Simulation summary

compound	space group	case	method	remark	result
monoclinic U2MgCs2Se6	C2/m, monoclinic	-	r²SCAN+rVV10	-	magnitude of the U spin magnetic moment with spin-orbit coupling 1.88 Bohr magnetons; total spin magnetic moment with spin-orbit coupling 3.78 μB per formula unit
orthorhombic NbSrNO2	Ima2, orthorhombic	-	PBEsol	-	volume per atom 13.0 Å³ per atom
Yb(OH)2Cl	Pnma	at 300 K	r²SCAN+rVV10	-	median mean free path (MFP) of heat-conducting phonons 21 nm; v_median of heat-carrying phonons 2.2 km s⁻¹; median τ_ph (heat carriers) 8.4 ps
rhombohedral W2ZnLa2Pb2O12	R-3, rhombohedral	-	HSE06+BSE	doubtful	ground-state direct-exciton binding energy 0.464 eV; spectral position of the lowest-energy bright exciton 3.609 eV; BSE refractive index at 589 nm 2.481
Ba3Mn4Zn3As4Te4	I-4m2	double counting: following, kelvin: 600	r²SCAN+DMFT at 600 K	-	magnetic-ion share of the DMFT DOS at the gap edge where that share is smaller (0 if gapless or if a wide band sets the gap) 12 %
MgZnTe2	I-42d	Mg vacancy	r²SCAN+rVV10 with HSE06 band edges	further charges may be stable	zero-phonon line for electron capture in charge state -1 1.66 eV; Franck-Condon shift d_FC for capture of an electron by a center of charge -1 0.39 eV; mean phonon energy ħω for electron capture at q = -1 17 meV; Huang–Rhys factor (lower bound) for electron capture in the -1 charge state 22.5; classical electron capture barrier for charge state -1 1.05 eV; emission maximum assuming radiative electron capture by a center of charge -1 1.27 eV
trigonal NiNaIO6	P312, trigonal	300 K	r2SCAN	-	lattice thermal conductivity (k_L) 13 W/(m K); isotopically pure lattice thermal conductivity 13 W/(m K); lattice thermal conductivity κ_L for 100 nm grains 8.6 W/(m K); lattice thermal diffusivity 5.3 mm²/s; isochoric heat capacity Cv 2.43 MJ/(m³ K); anharmonic phonon linewidth as a percentage of phonon frequency (weighted by heat capacity) 1.0
MnF2(100) on SrTiO3(110)	-	-	r²SCAN+rVV10 with HSE06 band edges	-	valence band offset ΔE_v (positive if lower in SrTiO3) 0.126 eV; conduction band offset ΔE_c (positive if lower in SrTiO3) 1.61 eV
hexagonal RhCa6Sb2	P-62m, hexagonal	-	r²SCAN+rVV10	-	μ_0M_s 0.076 T; spin polarization at the Fermi level -68 %
monoclinic MoNbAs2	C2, monoclinic	3/3 SL	PBEsol	-	Debye temperature from elastic constants 447.8 K
trigonal Ga2Cu2MgLa	P-3m1, trigonal	-	r2SCAN	-	shear modulus 45.9 GPa; elastic modulus 116 GPa; lateral contraction ratio ν 0.26; theoretical density 6.31 g/cm3; incompressibility K 81.3 GPa; universal anisotropy index (5G_V/G_R + K_V/K_R − 6) 0.31
rhombohedral IrF3	R-3c, rhombohedral	vacancy on the F sublattice, in the growth regime where the defect forms most readily	r²SCAN with HSE06 band edges	further charges may be stable	defect formation energy at mid-gap 1.91 eV
orthorhombic Rb2Te2	Pbam, orthorhombic	-	HSE06	-	calculated lowest direct bandgap 1.09 eV; calculated E_g^SOC 0.96 eV
trigonal WAl2O6	P-31m, trigonal	300 K	r2SCAN	-	grain-interior phonon thermal conductivity parallel to a at 100 nm grain size 13 W/(m K); lattice thermal conductivity κ_L of an individual 100 nm crystallite along the b axis 13 W/(m K); intragranular κ_lat along the c axis (grain size 100 nm) 14 W/(m K)
trigonal PtFe2Sr3O9	P-3m1, trigonal	-	r²SCAN+U	-	R(450 nm) 18 %; R(550 nm) 26 %; R(633 nm) 26 %; R(650 nm) 23 %
rhombohedral GaYNa2I6	R3, rhombohedral	-	r²SCAN+rVV10	-	average net Bader charge per Na atom 0.87 e; average net Bader charge per Y atom 1.98 e; average net Bader charge per Ga atom 0.58 e; average net Bader charge per I atom -0.72 e
triclinic Ta14Zn3S24	P1, triclinic	-	r2SCAN	-	K_0 103 GPa
Sc3Ru2Cd	P4/mmm	-	r2SCAN	-	theoretical density 6.841 g/cm3; ⟨d_NN⟩ 2.799 angstrom; unit-cell edge length a 3.252 angstrom; c lattice constant 10.31 angstrom; mean Cd-site bond distance (CN = 14) 3.207 angstrom
Mg0.5Mn0.5Se	P63mc	random alloy	r²SCAN+rVV10	-	theoretical density 3.87 g/cm3; relative volume of mixing ΔV_mix/V_Vegard 0.4 %
ZnP4	P41212	electrons	r²SCAN+SOC	The undoped crystal's own electrons and holes change the coefficient by 10 μV/K or more up to 10¹⁸ per cm³ at 900 K, and the second set's often at heavier doping and lower temperature too. Those values hang on the gap, and on giving electrons and holes the same relaxation time. r2SCAN usually makes a gap too narrow. HSE06 gives these bands a gap of 1.55 eV	(PF/τ)_max (300 K) 12 ×10¹⁰ W/(m K² s); (PF/τ)_max (600 K) 35 ×10¹⁰ W/(m K² s); (PF/τ)_max (900 K) 59 ×10¹⁰ W/(m K² s)
orthorhombic InAgLa	Imm2, orthorhombic	-	r2SCAN	-	ρλ product along the least favorable axis 42.9 ×10⁻¹⁶ Ω m²
3R-MoSe2	R3m, rhombohedral	vacancy on the Se sublattice, Wyckoff position 3a (0, 0, 0.42)	r²SCAN+rVV10 with HSE06 band edges	-	(0/−) CTL above the VBM 0.86 eV; (0/−) CTL below the CBM 0.55 eV; (−/2−) CTL above the VBM 1.29 eV; (−/2−) CTL below the CBM 0.12 eV
tetragonal AlGaAuCuTe4	I-4, tetragonal	temperature: 600, bands: hse06, carriers: holes, doping: 19	strained cells' stresses (r²SCAN+rVV10)	-	longitudinal modulus C_L as entered in AMSET 90 GPa
tetragonal Hf3Ba4S10(0 0 1)	I4/mmm, tetragonal	top layer S, then Ba	r²SCAN+rVV10	-	surface energy γ 0.46 J m⁻²